Simulation summary

- Cd5TeS4 [R3m], electrons: r2SCAN + SOC (remark: The undoped crystal's own electrons and holes change the coefficient by 10 μV/K or more up to 10¹⁸ per cm³ at 300 K, up to 10¹⁹ at 600 K and up to 10¹⁹ at 900 K, and the second set's often at heavier doping and lower temperature too. Those values hang on the gap, and on giving electrons and holes the same relaxation time. r2SCAN can close a real gap. HSE06 gives these bands a gap of 0.31 eV) thermoelectric power (TEP) at 900 K with doping of 1e+18 per cubic centimetre -62 uV/K, thermoelectric power (TEP) at 900 K with doping of 1e+19 per cubic centimetre -88 uV/K, thermoelectric power (TEP) at 900 K with doping of 1e+20 per cubic centimetre -75 uV/K